RbSb2(PO4)(SO4)2 (P-1), electrons | r2SCAN+SOC | highest power factor over relaxation time (300 K) 6.9 ×10¹⁰ W/(m K² s) | highest power factor over relaxation time (600 K) 13 ×10¹⁰ W/(m K² s) | highest power factor over relaxation time (900 K) 16 ×10¹⁰ W/(m K² s)
Al8ZnRh2 (C2/m) | r²SCAN | states at the Fermi level per eV per atom of its element (Rh 4d) 0.17 | states at the Fermi level per eV per atom of its element (Zn 3d) 0.012 | states at the Fermi level per eV per atom of its element (Al 3p) 0.17
MnNaS2 (Pmn2_1) | r²SCAN | quadrupole coupling size (Mn) 9.79 MHz | highest NQR line (Mn) 2.73 MHz
Ga3Mo2Sc4C3 (C2/c) | r²SCAN | elastic constant (C44) 82.8 GPa | elastic constant (C55) 83.9 GPa | elastic constant (C66) 81.9 GPa | elastic constant (C15) -0.8 GPa | elastic constant (C25) 5.4 GPa | elastic constant (C35) -0.1 GPa